Computed values

Formula, Space group, System, Functional, Remark, Result, expt.
Ti2Nb3Cu2, C2/m, -, DFT (r2SCAN), -, Ti 3d PDOS at EF (states/eV/Ti atom) 1.22; Nb 4d PDOS at EF (states/eV/Nb atom) 0.89; Cu 3d PDOS at EF (states/eV/Cu atom) 0.15, -
RbBaAs, F-43m, -, DFT-PBEsol, doubtful, total (electronic + ionic) dielectric constant 10.8, -
Sn4Si3C, P3m1, biaxially strained by +1.5% in the (0001) plane, hybrid DFT (HSE06), -, lowest optical phonon frequency at Γ (imaginary shown as negative) 48.39 1/cm, -
KSi2BO6, P2_12_12_1, -, DFT (r2SCAN), -, formation energy relative to the convex hull 0.0 meV/atom; atomisation energy per atom 6.19 eV/atom; ρ 2.74 g/cm^3, -
Li2BiSbO4, P2/m, -, DFT-PBEsol, -, average electron effective mass 0.38 m_0, -
Rb2Li2HfS4, C2/m, -, DFT (r2SCAN), -, EFG Vzz (Rb) -4.18 ×10²¹ V/m²; EFG asymmetry (Rb) 0.19; magnitude of e²qQ/h at the Rb site 13.5 MHz; maximum rubidium nuclear quadrupole resonance (NQR) frequency 6.79 MHz; EFG Vzz (Li) -0.047 ×10²¹ V/m²; EFG asymmetry (Li) 0.24, -
Ca2Ag15In2, R-3m, -, DFT (r2SCAN), -, width of the energy range where the principal components of Re ε differ in sign 0.00 eV; average interband ε₂ between 800 and 2500 nm 52, -
NbSe2H, R3m, using the NbS2H cell parameters, r²SCAN+D3(BJ), -, calculated bandgap 1.11 eV, -
CoNi2Al3, P-3m1, -, PBEsol+DMFT, -, largest paramagnetic-state d-shell local moment at long times 0.312 μB; highest instantaneous on-site magnetic moment of the d electrons 1.333 μB; quasiparticle mass renormalization 1.400, -
LiMg4Ru2H13, P6_3/mmc, -, hybrid DFT (HSE06), -, optical dielectric constant 4.20; real part of the refractive index 2.05; optical birefringence 0.109; below-gap reflectance 0.118; electronic part of the polarisability (αel) 21.3 Å³ per formula unit, -
Sr2Au7Zn12, P-6, -, DFT (r2SCAN), -, formation energy -0.38 eV/atom, -
ZnCuSi, F-43m, -, DFT (r2SCAN), -, electron-phonon mass enhancement parameter λ 0.371; conduction-electron mean free path at 300 K 13.53 nm, -
BeCd2ZnS4, R3m, -, LAK, doubtful: it includes the strain energy of another functional's geometry, formation energy -0.93 eV/atom, -
NbSb3O8, Pc, at 600 K, DFT (r2SCAN), -, median phonon MFP for thermal transport 4.5 nm; median group velocity of heat-carrying phonons 2.3 km s⁻¹; median τ of heat-carrying phonons 2.1 ps, -
pyrite iridium ditelluride, -, -, DFT (r2SCAN), -, real part of the dielectric constant at a wavelength of 633 nm 14; imaginary part of the dielectric constant at a wavelength of 633 nm 7.9, -
Sc3Ni2Al, P4/mmm, -, DFT (r2SCAN), -, wavelength of the reflectance dip 480 nm; reflectance at the dip 42 %, -
GaSc2N3, Cmcm, "Cmcm ordered phase, 44% dissimilar pairs", hybrid DFT (HSE06), doubtful: it includes the strain energy of another functional's geometry, ΔE relative to the Amm2 configuration -26.77 meV/atom, -
Rh7Co, Fm-3m, -, hybrid DFT (HSE06), not the ground state, atomic volume 13.5 A^3/atom, -
Hf2Pt2Au, P4/mbm, -, DFT (r2SCAN), -, average interband ε₂ between 800 and 2500 nm 34, -
Ti2AlN MAX phase, -, -, DFT (r2SCAN), -, ρ 4.34 g/cm^3; energy above the convex hull of competing phases -30 meV/atom; atomisation energy per atom 5.73 eV/atom; Fermi-level density of states 0.46 per eV per atom, "density = 4.29 g/cm³ (H phase, from X-ray lattice parameters)"
Ta4Rh, I4/m, -, DFT (r2SCAN), -, calculated bandgap 0.00 eV, -
β-(AlxGa1−x)2O3 (x = 0.125)/β-(AlxGa1−x)2O3 (x = 0.75) interface (substrate: β-AlGaO3(−201)), -, -, a dielectric-dependent hybrid+SOC, -, ΔEc (β-Al1.5Ga0.5O3 relative to β-Al0.25Ga1.75O3) 1.09 eV; calculated band gap of β-Al0.25Ga1.75O3 5.46 eV; calculated band gap of β-Al1.5Ga0.5O3 6.93 eV, -
Cu6NbVTe8, P-42m, hole self-trapping, r²SCAN+rVV10, no self-trapped carrier was found, E_trap 0.00 eV, -
SrNpZrO6, P-31c, -, r²SCAN+U, -, formation energy relative to the convex hull 86 meV/atom; ρ 6.01 g/cm^3, -
Cd4As2I3, Pa-3, geometry optimized at the r²SCAN+rVV10 level, hybrid DFT (HSE06), -, calculated Eg (direct) 2.24 eV, -
B4 magnesium selenide, -, uniaxial strain ε = -2.25% along [11-20], hybrid DFT (HSE06), -, average electron effective mass 0.21 m_0, -
C12H10Cl2HgN2O4, P-1, conduction-band electrons, r²SCAN+SOC, "The electrons are so heavy that they may hop rather than move in bands, which the calculation assumes", absolute Seebeck coefficient S(T = 900 K) at doping level N = 1e+18 cm⁻³ -765 μV K⁻¹; absolute Seebeck coefficient S(T = 900 K) at doping level N = 1e+19 cm⁻³ -566 μV K⁻¹; absolute Seebeck coefficient S(T = 900 K) at doping level N = 1e+20 cm⁻³ -368 μV K⁻¹; absolute Seebeck coefficient S(T = 900 K) at doping level N = 1e+21 cm⁻³ -173 μV K⁻¹, -
"trigonal Se (10-10)/tetragonal CuInS2 (110) interface, coincidence cell 2", -, -, r²SCAN+rVV10 with HSE06 band edges, -, ΔEv (Se relative to CuInS2) 0.155 eV; ΔEc (Se relative to CuInS2) 0.541 eV, -
LaRh2Ga2(001) surface, P4/nmm, terminated by Ga over 2 Rh, DFT (r2SCAN), -, electron work function 4.47 eV, -
Ag5In3, Cmmm, -, DFT (r2SCAN), -, unscreened Drude plasma energy 7.61 eV; lowest unscreened intraband plasma energy over electric-field directions 7.22 eV; energy of the lowest-lying plasmon 9.32 eV; Q_LSP (−ε′/ε″) at 633 nm 1.6; percentage of solar radiation absorbed by an opaque slab 16 %; T_vis of a 10 nm film 26 %, -
Al2.533Y1.467C3, R-3m, random mixed crystal, hybrid DFT (HSE06), "The cell didn't keep the structure that is given, since its atoms moved up to 1.5 Å from their sites, so its values are those of a distorted form", calculated Eg (with SOC) 1.26 eV, -
Tl6AlGaPtO8, F-43m, -, hybrid DFT (HSE06), -, calculated bandgap 1.56 eV, -